Calculated properties

## rhombohedral Sc3IrZn8 (R3m)
r2SCAN results
energy above hull: 52 meV/atom
cohesive energy: 2.99 eV/atom
states at Fermi level: 0.36 per eV per atom
unenhanced Sommerfeld coefficient: 10.3 mJ/(mol K²)
density: 7.62 g/cm³
formation energy with spin-orbit coupling: -0.408 eV/atom